Simulation summary

a learned potential (on structures that it relaxed and DFT didn't) run on Ni17Ga6O26 in P1, ion: Cu, by: interstitial, directions: 1 finished: migration barrier for interstitial Cu along the easiest path, by a learned potential = 3.21 eV